Computed values

formula, space group, theory, remark, result
MgCo2B2, "I4/mmm, tetragonal", TM, -, volume of the unit cell (Z = 2) 95.23 Å³
NaBBr4, P21/m, r2SCAN+rVV10, -, volume of the unit cell 342.5 Å³; number of formula units Z 2; volume per atom 28.54 Å³
platinum diphosphide (PtP2), "C2/c, monoclinic", PBEsol, -, volume of the unit cell 198.5 Å³; number of atoms in the cell 12
Na2PtH4, "I4/mmm, tetragonal", MACE-MPA-0 (machine-learned potential), -, volume of the unit cell (Z = 2) 188.3 Å³
CsCuZrS3, "Cmcm, orthorhombic", r2SCAN-L, -, volume of the unit cell (Z = 4) 576.2 Å³; volume per atom 24.01 Å³
Fe2O3, C2/m, r2SCAN, -, volume of the unit cell (Z = 4) 218.0 Å³
MgCu3B, "P63/mmc, hexagonal", PBEsol, -, volume of the unit cell 117.3 Å³; number of atoms in the cell 10; volume per atom 11.73 Å³
cesium sulfide (Cs2S), "P63/mmc, hexagonal", HSE06+D3, -, volume of the unit cell (6 atoms) 253.7 Å³; volume per atom 42.28 Å³
Ti4Ag3Au5, "Imm2, orthorhombic", PBEsol, -, volume of the unit cell 400.4 Å³; number of atoms in the cell 24
C7H5BrN2, "P21/c, monoclinic", r2SCAN+rVV10, -, volume of the unit cell (Z = 4) 651.0 Å³; volume per atom 10.85 Å³
Sc2Ge2Te5, "P-3m1, trigonal", rev-vdW-DF2, -, volume of the unit cell 256.8 Å³; number of atoms in the cell 9; volume per atom 28.53 Å³
KNaAl2Sb8, "Pm, monoclinic", r2SCAN+rVV10, -, volume of the unit cell (12 atoms) 378.7 Å³
NiSi(BO3)2, "R-3, rhombohedral", r2SCAN+U, -, "volume of the unit cell (hexagonal axes, Z = 3) 242.4 Å³"
PdFe, "Pm-3m, cubic", PBE, not the ground state, volume of the unit cell 28.47 Å³; number of formula units Z 1
rhombohedral indium oxide, -, r2SCAN, -, volume of the unit cell (hexagonal axes) 382.6 Å³; number of formula units Z 6; volume per atom 12.75 Å³
Mg2Cd2Zn3S7, "Cm, monoclinic", r2SCAN, -, volume of the unit cell 614.9 Å³; number of atoms in the cell 28; volume per atom 21.96 Å³